Within r2SCAN+rVV10 shifted to the HSE06 gap, Cu$_2$TcCl$_6$ [R$\bar{3}$] is found to have a refractive index at 589 nm (E ⊥ c) of 4.42 and a refractive index along the c axis at 589 nm of 3.00.